| crystal | symmetry | system | functional | remark | result |
|---|---|---|---|---|---|
| chalcopyrite NaPN<sub>2</sub> | I-42d | - | PBEsol, with the gap widened to HSE06's | - | ion-clamped dielectric constant (E<sub>g</sub> increased to the HSE06 value) 3.6; static dielectric constant with the band gap corrected to the HSE06 value 9.1 |
| NaInMo2O8 | P-1 | - | DFT-r2SCAN | - | E_above_hull 0.0 meV per atom; cohesive energy 5.23 eV per atom; mass per unit volume 4.03 g cm⁻³ |
| RbPb2PuO6 | R3 | - | DFT-r2SCAN | - | m<sub>e</sub>* 30.00 m_e |
| HfZr2 | Cmcm | - | DFT-r2SCAN | - | electronic density of states N(E<sub>F</sub>) with SO coupling 0.70 per eV per atom; cohesive energy E<sub>c</sub> including the spin-orbit interaction 5.73 eV per atom |
| AgAlGe2O6 | C2/c | electrons | r2SCAN+SOC | - | largest ratio of power factor to scattering time at 300 K 2.7 ×10¹⁰ W/(m K² s); largest ratio of power factor to scattering time at 600 K 7.4 ×10¹⁰ W/(m K² s); largest ratio of power factor to scattering time at 900 K 13 ×10¹⁰ W/(m K² s) |
| ordered In<sub>0.2</sub>Al<sub>0.8</sub>P<sub>0.8</sub>As<sub>0.2</sub> | I-4 | - | MACE-MPA-0 (machine-learned potential) | - | volume per atom 22.3 Å³ per atom |
| ordered KSbTe<sub>1.5</sub>Se<sub>0.5</sub> | P1 | - | r2SCAN+rVV10 | - | E_above_hull 27 meV per atom; cohesive energy 2.84 eV per atom; mass per unit volume 4.36 g cm⁻³; formation enthalpy with spin-orbit coupling -0.629 eV per atom |
| LaMgSi<sub>3</sub> | Cmcm | - | DFT-r2SCAN | - | La 5d PDOS at E<sub>F</sub> (states/eV/La atom) 0.54; La 4f PDOS at E<sub>F</sub> (states/eV/La atom) 0.20; Si 3p PDOS at E<sub>F</sub> (states/eV/Si atom) 0.32 |
| Pmmn RuB2(110) on P4/mmm BaNb4O6(001) | - | - | r2SCAN+rVV10 | - | interfacial work of separation 1.46 J/m^2; minimum interfacial distance 2.34 Å; V<sub>CPD</sub> 1.99 eV |
| BiFeO<sub>3</sub>(11-20) grown on CaTiO<sub>3</sub>(001) | - | - | r2SCAN+rVV10 | - | interfacial work of separation 2.50 J/m^2; minimum interfacial distance 1.92 Å; interface dipole 0.83 eV |
| α-gallium germanium telluride | - | vacancy on the tellurium sublattice, under the most favorable growth conditions for the defect | r2SCAN+rVV10 with HSE06 band edges | - | ΔH<sub>f</sub> (E<sub>F</sub> = E<sub>VBM</sub> + E<sub>g</sub>/2) 1.89 eV |
| Hf<sub>2</sub>MoO<sub>6</sub> | P-1 | (012) surface plane, O-terminated, with O and Hf<sub>2</sub>MoO<sub>2</sub> beneath, from the bulk band edges | DFT-HSE06 | - | surface ionization energy 6.38 eV |
| Ca<sub>4</sub>P<sub>6</sub>O<sub>19</sub> | P-1 | - | DFT-r2SCAN | - | wavenumber ν̃ of the most intense IR line 920 cm⁻¹; band strength A of the most intense IR absorption 1894 km/mol; sum of IR intensities 20314 km/mol; highest polar LO phonon frequency 1331 cm⁻¹ |
| Ti<sub>2</sub>TaAlC<sub>2</sub> | P6<sub>3</sub>mc | - | DFT-r2SCAN | - | calculated electronic band gap 0.00 eV |
| Li3PuTi2Se6 | C2/m | - | DFT-r2SCAN | - | volume per atom 20.8 Å³ per atom |
| K<sub>3</sub>WO<sub>3</sub>F<sub>3</sub> | R3 | - | r2SCAN shifted to the HSE06 gap | - | ordinary refractive index at 589 nm 1.67; refractive index along the c axis at 589 nm 1.55 |
| Co(BF<sub>4</sub>)F | C2/c | - | r2SCAN+U | - | net magnetization 0.00 Bohr magnetons per atom |
| PbAs<sub>2</sub>O<sub>6</sub> | P-31m | (10-12) surface plane | DFT-r2SCAN | - | surface formation energy 0.58 J/m^2 |
| NiIrO<sub>4</sub> | Cmmm | - | DFT-r2SCAN | - | compression modulus 201 GPa |
| TaNiSi | F-43m | under an applied pressure of 15 GPa | DFT-r2SCAN | doubtful | room-temperature resistivity 74.0 μΩ-cm |
| 1L Sb<sub>2</sub>Te<sub>3</sub>/Au(100) | - | - | r2SCAN+rVV10 | - | W<sub>ad</sub> (unrelaxed) 0.928 J/m^2; out-of-plane spacing between the 2D layer and the electrode 2.507 Å; contact work function 5.174 eV; shift of the vacuum level caused by the 2D overlayer -0.739 eV |
| C2H8ONI | P-1 | - | r2SCAN+rVV10 | - | magnitude of C<sub>Q</sub>(N) 0.962 MHz; highest N NQR frequency 0.857 MHz; I-site V<sub>zz</sub> 5.70 ×10²¹ V/m²; asymmetry parameter of the electric field gradient at I 0.65; magnitude of C<sub>Q</sub>(I) 94.8 MHz; highest I NQR frequency 26.6 MHz |
| ScGaAl<sub>2</sub>S<sub>6</sub> | C2/c | - | r2SCAN shifted to the HSE06 gap | - | calculated absorption onset relative to the band gap 0.46 eV; photon energy at which the direct absorption coefficient reaches 10 μm⁻¹ 3.35 eV; direct absorption coefficient at 589 nm 0.00 per μm; ideal solar conversion efficiency of a 0.5 micron thick PV cell without phonon-assisted absorption 8.8 % |
| LaCu<sub>4</sub>Ag<sub>8</sub> | I4/mmm | - | DFT-r2SCAN | - | real part of the relative permittivity at 633 nm -13; optical dielectric constant (imaginary part, 633 nm) 8.8 |